Computed values

orthorhombic DyZn2 (#74), (001) slab, terminated by 2 Zn, with Dy beneath by r2SCAN meta-GGA -> outward displacement of the outermost Zn atoms relative to the slab centre -0.15 Å
Ag2Ga (Cmcm) by r2SCAN meta-GGA -> avg. Bader charge (Ag) -0.10 e, avg. Bader charge (Ga) 0.21 e
tetragonal RuCu3S4 (#121), neutral sulfur-on-ruthenium antisite defect, 32-atom supercell, referenced to the pure elements by DFT (PBEsol) -> formation energy E_f 1.72 eV
hexagonal Nb2CuZn3 (#194), (10-10) slab, 13.0 Å thick film by DFT (PBEsol) -> surface energy per unit area 2.03 J/m^2
orthorhombic AgPtPS2 (#36) by r2SCAN meta-GGA -> frequency of the most intense Raman mode 345 cm^-1, percent area of the most intense Raman band 54, absolute Raman scattering efficiency of the strongest line 30000 ×10⁻⁹ per cm per sr, total Raman efficiency S_tot 55000 ×10⁻⁹ per cm per sr, mean ε_∞ 14.00
monoclinic Tl3LaPr2Te6 (#12) by HSE06 hybrid DFT (remark: 4f levels left out) -> theoretical minimum direct band gap 1.93 eV, bandgap calculated with spin–orbit coupling (SOC) 0.98 eV, theoretical SOC-corrected minimum direct gap 1.78 eV
LiCaCrF6 (P312) by r2SCAN+U -> shortest Cr–F bond length 1.91 Å, shortest Li–F bond length 2.01 Å, shortest Ca–F bond length 2.27 Å
Ni(111) coating on Sr2TiO4(001) by r2SCAN+rVV10 with HSE06 band edges -> n-SBH 0.86 eV
monoclinic Ca2TaWO6 (#11) by r2SCAN+U -> VB1–VB2 splitting in the spin channel of the VBM 0.00 eV
Ti2TaZn3 (P4/mmm) by r2SCAN meta-GGA -> d ln μ/d ln V of the magnetic moment μ 0.95, bulk modulus 132 GPa
monoclinic CsNbO3 (caesium niobate) (#14) by r2SCAN meta-GGA -> mean phonon frequency ⟨ω⟩ for Cs atoms 63 cm^-1, mean phonon frequency ⟨ω⟩ for Nb atoms 251 cm^-1, mean phonon frequency ⟨ω⟩ for O atoms 415 cm^-1
rhombohedral BFO (#161) by r2SCAN0 -> theoretical band-gap energy 4.78 eV
orthorhombic Cs2Ag2ZrTe4 (#21), absolute temperature 300 K by r2SCAN+rVV10 -> lattice thermal conductivity along the a axis within a single 100 nm grain 0.59 W/(m K), lattice thermal conductivity along the b axis within a single 100 nm grain 0.42 W/(m K), lattice contribution to the thermal conductivity along c within one grain of size 100 nm 0.56 W/(m K)
rhombohedral Sr2YBiO6 (#148) by r2SCAN meta-GGA -> rate of change of the band gap with pressure 50.6 meV/GPa, theoretical band gap volume deformation potential -6.39 eV, theoretical change in the smallest direct energy gap per unit volumetric strain -7.03 eV, bulk modulus 126 GPa
tetragonal Cs2AgBr (#123) by DFT (PBEsol) -> frequency of the lowest Γ-point optical mode (negative values denote imaginary frequencies) 39.63 cm^-1, one-third of the trace of the high-frequency dielectric tensor 5.112, zero-frequency electronic refractive index (directional average) 2.261
trigonal InGa3N4 (#156), substitutional silicon on the gallium site, 1b: 1/3, 2/3, 0.74, μ_i fixed by equilibrium with the host's decomposition phases by r2SCAN with HSE06 band edges -> defect formation enthalpy with the Fermi energy at midgap -0.33 eV
MgZn2O3 (P-3m1), (10-10) surface, 10.4 Å film by r2SCAN+D3(BJ)-ATM -> surface energy per unit area 2.83 J/m^2
rhombohedral CsK2Al3F12 (#166) by r2SCAN meta-GGA -> ⟨V_Bader⟩(Cs) 29.7 Å3, ⟨V_Bader⟩(K) 23.5 Å3, ⟨V_Bader⟩(Al) 3.1 Å3, ⟨V_Bader⟩(F) 15.0 Å3
tetragonal Sr6(BP4O16)(PO4) (#120), absolute temperature 300 K by r2SCAN meta-GGA -> cubic anharmonic force as a percentage of the harmonic force at classical thermal displacements 13, percentage contribution of tunneling to thermal conductivity 70
SrAg2SiS4 (I222), interstitial H by r2SCAN with HSE06 band edges -> (−1/+1) transition level above the valence band 0.42 eV, (−1/+1) transition level below the conduction band 1.29 eV
rhombohedral KLaO2 (#166) by r2SCAN meta-GGA -> electron band mass 0.85 m_0
SrHfGeO5 (C2/c) by r2SCAN meta-GGA -> rate of change of the band gap with pressure 31.8 meV/GPa, theoretical band gap volume deformation potential -3.39 eV, theoretical change in the smallest direct energy gap per unit volumetric strain -3.39 eV, bulk modulus 106 GPa
hexagonal Mo4AuC2As (#187) by DFT (PBEsol) -> electron-phonon resistivity at 300 K 78.5 uOhm cm
monoclinic Sr2SnH8 (#12) by DFT (PBEsol) -> formation energy from the elements -0.14 eV atom⁻¹